Tl₃Pm₂YSe₆ (thallium promethium yttrium selenide) (#12) / HSE06 (remark: 4f levels left out) / calculated E_gap: 1.7 eV
Ca₂SiTe₄ (#62) / r2SCAN+rVV10 / mean atoms-in-molecules (AIM) basin volume for Ca: 15.1 Å^3 / mean atoms-in-molecules (AIM) basin volume for Si: 16.1 Å^3 / mean atoms-in-molecules (AIM) basin volume for Te: 49.7 Å^3